compound & symmetry & theory & log-log slope of magnetic moment versus volume & bulk modulus (K) [GPa] \\
\hline
Co$_2$MnSe$_6$ & C2/m, No. 12 & r2SCAN+rVV10 & 0.36 & 43.0 \\
Ti$_4$Fe$_5$Ga & P4/mmm, No. 123 & r2SCAN & 14.4 & 174 \\
MgCoRh2C & P4/mmm & r2SCAN & 2.19 & 194 \\
langbeinite-type K$_2$Ni$_2$(SO$_4$)$_3$ & - & r2SCAN+U & -0.02 & 67.0 \\